DFT results

Calculations on In3Al3P4As2 (P3m1) with PET-OMAD-S (machine-learned potential) yield a unit-cell volume of 284.2 Å³ and a number of formula units Z of 1.
With MACE-MPA-0 (machine-learned potential), we obtain for ScNbO4 (P-4m2) a unit-cell volume of 65.29 Å³, a number of atoms in the cell of 6 and a volume per atom of 10.88 Å³.
With PET-OMAD-S (machine-learned potential), we obtain for PdLa2Mg2 (I4/mmm) a unit-cell volume of 263.0 Å³, a number of formula units Z of 2 and a volume per atom of 26.30 Å³.
Calculations on ScCl3 (R-3) with DFT-LDA yield a unit-cell volume (hexagonal axes) of 561.2 Å³ and a number of formula units Z of 6.
With r2SCAN+rVV10, we obtain for LaLiNa2I6 (R3) a unit-cell volume (hexagonal axes, 30 atoms) of 1132 Å³.
With DFT (PBE), we obtain for CaBa2TeO6 (I4/m) a unit-cell volume (Z = 2) of 306.0 Å³.
With r2SCAN0, we obtain for CaC2 (I4/mmm) a unit-cell volume of 95.58 Å³ and a number of atoms in the cell of 6.
With r2SCAN+rVV10, we obtain for Gd2OCl4 (P21/m) a unit-cell volume of 296.8 Å³ and a number of formula units Z of 2.
With MACE-MPA-0 (machine-learned potential), we obtain for BiCa2I (R-3m) a unit-cell volume (hexagonal axes) of 447.3 Å³, a number of atoms in the cell of 12 and a volume per atom of 37.27 Å³.
Calculations on ordered Si0.5Sn0.5 (I2_12_12_1) with GFN1-xTB (tight binding) (remark: doubtful: it relaxed to a cell whose proportions differ from the given one's by over 8%) yield a unit-cell volume of 404.4 Å³, a number of atoms in the cell of 16 and a volume per atom of 25.28 Å³.
With r2SCAN meta-GGA, we obtain for In8IrYb2 (P4/mmm) a unit-cell volume of 257.6 Å³ and a number of formula units Z of 1.
Calculations on 3R-MoS2 (R3m) with PBE+D3(BJ) yield a unit-cell volume (hexagonal axes, Z = 3) of 154.5 Å³ and a volume per atom of 17.17 Å³.
With r2SCAN meta-GGA, we obtain for Sr2MgO2ClBr (I4mm) a unit-cell volume (Z = 2) of 267.7 Å³ and a volume per atom of 19.12 Å³.
Calculations on CdZn3SSe2Te (Pm) with DFT (PBEsol) yield a unit-cell volume of 193.8 Å³, a number of atoms in the cell of 8 and a volume per atom of 24.22 Å³.
Calculations on Sn2GeSiO8 (Pmmm) with DFT (PBEsol) yield a unit-cell volume of 125.8 Å³ and a number of atoms in the cell of 12.
Calculations on NpCsO4 (Cmcm) with DFT (PBE) yield a unit-cell volume (Z = 4) of 492.5 Å³ and a volume per atom of 20.52 Å³.